DFT results

Calculations on Ga2Pt4La3 [No. 12] with DFT-r2SCAN yield an interband imaginary permittivity ε″ at 3 eV of 14 and an interband imaginary permittivity ε″ at 5 eV of 8.1.
Calculations on Sb16S3 [R-3m] with r2SCAN+rVV10 yield a N(EF) with SOC of 0.11 per eV per atom.
With DFT-r2SCAN, we obtain for GeSn9 [R3m] (-1.5% biaxial strain in the (0001) plane) a lowest optical-branch frequency at the BZ center (negative for an imaginary mode) of 27.60 cm⁻¹.
Calculations on MgTaRhIr [I-4m2] with DFT-r2SCAN yield an interband imaginary permittivity ε″ at 0.5 eV of 25, an interband imaginary permittivity ε″ at 0.75 eV of 25, an interband imaginary permittivity ε″ at 1 eV of 21, an interband imaginary permittivity ε″ at 1.25 eV of 19, an interband imaginary permittivity ε″ at 1.5 eV of 19 and an interband imaginary permittivity ε″ at 2 eV of 23.
Calculations on a sheet of Hf2Pt3S7Se3 [Cm] (2 layers) with optB88-vdW (remark: doubtful) yield a surface IP of 5.55 eV.
Calculations on HgNaBF4 [No. 12] with DFT-r2SCAN yield a nearest-neighbour B–F distance of 1.39 Å, a nearest-neighbour Na–F distance of 2.23 Å and a shortest Hg–Hg bond length of 3.15 Å.
Calculations on Al2KSbO6 [No. 8] with DFT-r2SCAN yield a crystal density of 4.40 g/cm3, an energy relative to the most stable decomposition products of 7 meV/atom and an E_coh per atom of 5.30 eV atom⁻¹.
Experiment gives TiS2 (C6, P-3m1) an optical gap of 0.7 eV (298 K, Ti1+xS2, x near 0). With r2SCANh, we obtain for cubic TiS2 a theoretical band gap of 0.29 eV.
With DFT-r2SCAN, we obtain for Pb2NaO4 [No. 166] a theoretical smallest direct gap of 0.66 eV.
Calculations on a dilute Rh impurity in α′-CoFe with DFT-r2SCAN (remark: it replaces Co; with a chemical potential of -0.33 eV for the replaced atom) yield a solution energy referenced to the solute's elemental chemical potential of -0.14 eV.
With r2SCAN+rVV10, we obtain for Sr4Bi11 [P-1] a formation energy per atom of -0.47 eV atom⁻¹.
Calculations on AlPt6Y [No. 123] with DFT-r2SCAN (remark: metallic, and in good metals electrons carry most of the heat) yield a Pugh's ratio B/G of 2.91, a longitudinal wave velocity of 4.29 km/s, a transverse wave speed cT of 2.08 km/s, a mean sound speed of 2.34 km/s, a Debye temperature TD of 276 K and a κph,min of 0.74 W m-1 K-1.
Calculations on BeCaAsP [No. 11] (wavelength: 248) with DFT-HSE06 yield a real part of the complex refractive index at 248 nm from HSE06 bands of 3.47 and a Δn at 248 nm (HSE06 bands) of 0.171.
With DFT-r2SCAN, we obtain for Ga3Ge [No. 139] a spectral width of the hyperbolic regime of 0.00 eV and an average interband dielectric loss factor ε″ over the 800–2500 nm band of 62.
Calculations on ordered AlP0.25As0.5Sb0.25 [No. 121] (under uniaxial strain of +3% in the [100] direction) with DFT-PBEsol yield a lowest optical-branch frequency at the BZ center (negative for an imaginary mode) of 85.11 cm⁻¹, a mean phonon thermal conductivity κph at a temperature of 300 K of 29.43 W m-1 K-1, a κL (⊥ c, 300 K) of 30.56 W m-1 K-1, a lattice thermal conductivity κL along c at 300 K of 27.17 W m-1 K-1 and a κl,avg (300 K, no isotope scattering) of 29.81 W m-1 K-1.
With DFT-HSE06, we obtain for La on Zr's site next to a vacancy of O in HfZrO4 [Pc] (an ordered alloy) a transition level ε(3-/-) measured from the VBM of 5.20 eV and a transition level ε(3-/-) measured down from the CBM of 0.38 eV.
Calculations on NiW [No. 51] with MS-PBEl yield an electronic DOS in a window of about ±0.2 eV centered on the Fermi energy of 0.790 states/eV per atom and an average Fermi velocity of 3.588 10⁵ m/s.
Calculations on FeCrNbTa [No. 216] with DFT-r2SCAN yield an unscreened free-carrier plasma energy ħω_p of 3.58 eV, a lowest plasmon frequency of 11.32 eV, a solar absorptivity of the opaque material of 38 %, a light transmittance τv of a 10 nm layer of 11 % and an average interband dielectric loss factor ε″ over the 800–2500 nm band of 49.
With dielectric-dependent PBE0, we obtain for the a-Mg0.8Nb0.2O1.11N0.12/GaN insulator-semiconductor interface (remark: a learned potential made the glass) a theoretical gate dielectric bandgap of 5.410 eV.
With DFT-r2SCAN, we obtain for NH4At [No. 44] (-2% biaxial strain parallel to (001)) (remark: doubtful: two programs disagree under PBEsol) a lowest optical-branch frequency at the BZ center (negative for an imaginary mode) of -117.6 cm⁻¹.
Calculations on Sn2CuSeS3 [No. 166] with DFT-r2SCAN yield an electric field gradient Vzz at S of -1.43 ×10²¹ V/m², a η of the EFG at S of 0.93, a magnitude of e²qQ/h at the S site of 2.40 MHz and a maximum sulfur nuclear quadrupole resonance (NQR) frequency of 1.36 MHz.
Calculations on a nitrogen dopant on an oxygen site next to the hydrogen interstitial (N_O–H_i) in HfSiO4 [No. 141] with DFT-HSE06 (remark: N_O–H_i(+6) may not be converged; the host may rearrange around N_O–H_i(+6)) yield a total magnetic moment in charge state +6 of 0 μB.
Calculations on RuK2Te3O12 [No. 166] with DFT-r2SCAN yield an effective mass of electrons of 5.10 m_e.
With DFT-HSE06, we obtain for the (110) surface of Fe4NiAl5 [P4/mmm] (8.1 Å film) (remark: doubtful) a work function Φ of 4.56 eV.